{"compound": "MgZnTe2", "space_group": "P-4m2", "system": "Te on Zn's site", "method": "HSE06", "remark": "further charges may be stable", "transition level above valence band (+2/+1) [eV]": 0.28, "transition level below conduction band (+2/+1) [eV]": 2.27, "transition level above valence band (+1/0) [eV]": 0.61, "transition level below conduction band (+1/0) [eV]": 1.94, "transition level above valence band (0/-2) [eV]": 1.59, "transition level below conduction band (0/-2) [eV]": 0.95}
{"compound": "VNiSi", "space_group": "Imma", "method": "HSE06", "elastic Debye temperature [K]": 677.1}